Simulation summary

| Crystal | Symmetry | Method | Remark | Result |
|---|---|---|---|---|
| monoclinic Mo₂WCo₃AlGe₂ | Pm, monoclinic | SevenNet-0 (machine-learned potential) | doubtful: it relaxed to a cell whose proportions differ from the given one's by over 8% | cell volume V (9 atoms) 121.7 Å³; volume per atom 13.52 Å³ |
| cubic Sr₂FeZnO₆ | Fm3̄m, cubic | MACE-MPA-0 (machine-learned potential) | - | cell volume V 484.3 Å³; number of atoms in the cell 40 |
| orthorhombic VWC₂ | Pmm2, orthorhombic | revTPSS | - | cell volume V 39.05 Å³; number of atoms in the cell 4; volume per atom 9.763 Å³ |
| GeSeTe | P21/m | rVV10 | - | cell volume V (Z = 2) 172.1 Å³ |
| wurtzite CdSe | P6₃mc, hexagonal | PBEsol | - | cell volume V (Z = 2) 112.5 Å³ |
| orthorhombic Ta₂NbMoS₈ | Pmm2, orthorhombic | rVV10 | - | cell volume V 237.3 Å³; number of formula units Z 1 |
| γ-Mg₂GeO₄ | - | HSE06 | - | cell volume V (Z = 8) 559.9 Å³ |
| cubic ScTcRu₂ | Fm3̄m, cubic | r²SCAN | - | cell volume V 243.2 Å³; number of formula units Z 4 |
| cubic Ag | Fm3̄m, cubic | PBE | - | cell volume V 71.23 Å³; number of atoms in the cell 4 |
| orthorhombic Co₂ZrWO₈ | Amm2, orthorhombic | PBE | not the ground state | cell volume V 337.9 Å³; number of atoms in the cell 24 |
| trigonal SiC | P3m1, trigonal | PBEsol | - | cell volume V 104.8 Å³; number of atoms in the cell 10 |
| monoclinic VPtSe₃Te | Pm, monoclinic | r2SCAN+D3(BJ) | - | cell volume V 133.3 Å³; number of atoms in the cell 6 |